Simulation summary

Calculations on Ba₃EuIr₂O₉ [C2/c] with r2SCAN yield an energy above the hull (EAH) of 2 meV atom⁻¹, an E_coh of 5.45 eV/atom, a N(E_F) of 0.26 per eV per atom, a band-structure Sommerfeld coefficient γ_band of 9.2 mJ/(mol K²), a theoretical density of 8.13 g/cm^3 and a heat of formation with spin-orbit effects included of -2.257 eV/atom.

Calculations on SrPd₂Au₄ [I4/mmm] with r2SCAN yield an energy above the hull (EAH) of 20 meV atom⁻¹, an E_coh of 3.84 eV/atom, a N(E_F) of 0.33 per eV per atom, a band-structure Sommerfeld coefficient γ_band of 5.46 mJ/(mol K²), a theoretical density of 13.47 g/cm^3 and a heat of formation with spin-orbit effects included of -0.453 eV/atom.

Calculations on Ni3Cr2Sb(PO4)6 [R3] with r²SCAN+U yield an energy above the hull (EAH) of 120 meV atom⁻¹, a N(E_F) of 0.20 per eV per atom, a band-structure Sommerfeld coefficient γ_band of 16.9 mJ/(mol K²), a theoretical density of 3.81 g/cm^3 and a heat of formation with spin-orbit effects included of -2.064 eV/atom.

Calculations on Zr₁₀CuSn₇ [P3̄1m] with r2SCAN yield an energy above the hull (EAH) of 0.0 meV atom⁻¹, an E_coh of 5.28 eV/atom, a N(E_F) of 0.56 per eV per atom, a band-structure Sommerfeld coefficient γ_band of 23.8 mJ/(mol K²), a theoretical density of 7.68 g/cm^3 and a heat of formation with spin-orbit effects included of -0.640 eV/atom.

Calculations on La₆RhIr [P3̄1c] with r2SCAN yield an energy above the hull (EAH) of 61 meV atom⁻¹, an E_coh of 4.96 eV/atom, a N(E_F) of 1.19 per eV per atom, a band-structure Sommerfeld coefficient γ_band of 22.32 mJ/(mol K²), a theoretical density of 6.61 g/cm^3 and a heat of formation with spin-orbit effects included of -0.436 eV/atom.

Calculations on ScAgZn₄ [P6/mmm] with r2SCAN yield an energy above the hull (EAH) of 23 meV atom⁻¹, an E_coh of 2.37 eV/atom, a N(E_F) of 0.40 per eV per atom, a band-structure Sommerfeld coefficient γ_band of 5.58 mJ/(mol K²) and a theoretical density of 7.15 g/cm^3.

With r2SCAN, we obtain for VGa₂Al [I4̄m2] an energy above the hull (EAH) of 20 meV atom⁻¹, an E_coh of 3.76 eV/atom, a N(E_F) of 0.15 per eV per atom, a band-structure Sommerfeld coefficient γ_band of 1.44 mJ/(mol K²) and a theoretical density of 6.30 g/cm^3.

With r2SCAN, we obtain for NiRhPt2 [P4/mmm] an energy above the hull (EAH) of 29 meV atom⁻¹, an E_coh of 5.43 eV/atom, a N(E_F) of 1.22 per eV per atom, a band-structure Sommerfeld coefficient γ_band of 11.52 mJ/(mol K²), a theoretical density of 16.49 g/cm^3 and a heat of formation with spin-orbit effects included of -0.064 eV/atom.

Calculations on NiScS2 [P3m1] with r2SCAN yield an energy above the hull (EAH) of 80 meV atom⁻¹, an E_coh of 5.08 eV/atom, a N(E_F) of 0.54 per eV per atom, a band-structure Sommerfeld coefficient γ_band of 5.12 mJ/(mol K²) and a theoretical density of 4.06 g/cm^3.

Calculations on Cu₇Mn₁₁O₂₄ [C2/m] with r²SCAN+U yield an energy above the hull (EAH) of 30 meV atom⁻¹, a N(E_F) of 0.20 per eV per atom, a band-structure Sommerfeld coefficient γ_band of 19.7 mJ/(mol K²) and a theoretical density of 5.45 g/cm^3.

With r2SCAN, we obtain for LaPt₅Sn₂ [Immm] an energy above the hull (EAH) of 149 meV atom⁻¹, an E_coh of 5.52 eV/atom, a N(E_F) of 0.62 per eV per atom, a band-structure Sommerfeld coefficient γ_band of 11.60 mJ/(mol K²), a theoretical density of 14.05 g/cm^3 and a heat of formation with spin-orbit effects included of -0.630 eV/atom.

With r2SCAN, we obtain for Ce₃Ni₁₃B₂ [P6/mmm] an energy above the hull (EAH) of 10 meV atom⁻¹, an E_coh of 5.09 eV/atom, a N(E_F) of 0.89 per eV per atom, a band-structure Sommerfeld coefficient γ_band of 37.6 mJ/(mol K²) and a theoretical density of 8.75 g/cm^3.

With r2SCAN, we obtain for LaSc2In2 [P4/mbm] an energy above the hull (EAH) of 80 meV atom⁻¹, an E_coh of 3.83 eV/atom, a N(E_F) of 0.86 per eV per atom, a band-structure Sommerfeld coefficient γ_band of 10.10 mJ/(mol K²) and a theoretical density of 6.00 g/cm^3.

With r2SCAN, we obtain for ordered MgIn₀.₅Al₀.₅ [I4/mmm] an energy above the hull (EAH) of 52 meV atom⁻¹, an E_coh of 2.40 eV/atom, a N(E_F) of 0.36 per eV per atom, a band-structure Sommerfeld coefficient γ_band of 1.70 mJ/(mol K²) and a theoretical density of 3.82 g/cm^3.

With r2SCAN, we obtain for La₂Pt₄Ge₃As [P4̄m2] an energy above the hull (EAH) of 36 meV atom⁻¹, an E_coh of 5.53 eV/atom, a N(E_F) of 0.61 per eV per atom, a band-structure Sommerfeld coefficient γ_band of 14.3 mJ/(mol K²), a theoretical density of 11.45 g/cm^3 and a heat of formation with spin-orbit effects included of -1.006 eV/atom.

Calculations on FeTeSe [Pmn21] with r2SCAN yield an energy above the hull (EAH) of 111 meV atom⁻¹, an E_coh of 3.32 eV/atom, a N(E_F) of 0.29 per eV per atom, a band-structure Sommerfeld coefficient γ_band of 2.07 mJ/(mol K²), a theoretical density of 6.50 g/cm^3 and a heat of formation with spin-orbit effects included of -0.161 eV/atom.